Simulation summary

| Crystal | Space group | Theory | Result |
|---|---|---|---|
| trigonal K<sub>2</sub>RhO<sub>2</sub>F | P-3m1 | r²SCAN | minimum Rh–O interatomic distance 2.10 Å; minimum K–F interatomic distance 2.55 Å |
| SnVSbO6 | P42nm | r²SCAN+U | minimum Sb–O interatomic distance 1.99 Å; minimum V–O interatomic distance 2.00 Å; minimum Sn–O interatomic distance 2.05 Å |
| orthorhombic ErAuAl | Pnma | r²SCAN | minimum Au–Al interatomic distance 2.60 Å; minimum Er–Au interatomic distance 2.99 Å |
| orthorhombic V<sub>6</sub>Si<sub>5</sub> | Ibam | r²SCAN | minimum V–Si interatomic distance 2.35 Å; Si–Si nearest-neighbor distance 2.40 Å; V–V nearest-neighbor distance 2.40 Å |
| monoclinic CoTeO<sub>4</sub> | P2/m | r²SCAN+U+rVV10 | minimum Te–O interatomic distance 1.88 Å; minimum Co–O interatomic distance 2.04 Å |
| hexagonal Gd<sub>5</sub>Ge<sub>3</sub>O | P6<sub>3</sub>/mcm | r²SCAN | minimum Gd–O interatomic distance 2.53 Å; minimum Gd–Ge interatomic distance 2.95 Å |
| triclinic C<sub>17</sub>H<sub>12</sub>BrFN<sub>2</sub>O<sub>2</sub> | P-1 | r²SCAN+rVV10 | minimum C–Br interatomic distance 1.90 Å |
| orthorhombic LaCoAl<sub>3</sub> | Pnma | r²SCAN | minimum Co–Al interatomic distance 2.36 Å; minimum La–Co interatomic distance 3.11 Å |
| hexagonal Mn<sub>4</sub>GaC<sub>2</sub>P | P-6m2 | r²SCAN | minimum Mn–C interatomic distance 1.95 Å; minimum Mn–P interatomic distance 2.35 Å; minimum Mn–Ga interatomic distance 2.68 Å |
| tetragonal CrRh<sub>4</sub>ZnGa<sub>2</sub> | P4/mmm | r²SCAN | minimum Cr–Rh interatomic distance 2.59 Å; minimum Rh–Ga interatomic distance 2.59 Å; minimum Rh–Zn interatomic distance 2.60 Å |
| trigonal Sc<sub>2</sub>Ni<sub>12</sub>Si<sub>7</sub> | P-3 | r²SCAN | minimum Ni–Si interatomic distance 2.26 Å; minimum Sc–Si interatomic distance 2.80 Å |
| monoclinic C<sub>7</sub>H<sub>6</sub>Br<sub>2</sub>N<sub>4</sub>Zn | P2<sub>1</sub>/c | r²SCAN+rVV10 | minimum C–H interatomic distance 1.08 Å; minimum C–N interatomic distance 1.30 Å; C–C nearest-neighbor distance 1.38 Å; minimum Zn–N interatomic distance 2.00 Å; minimum Zn–Br interatomic distance 2.34 Å |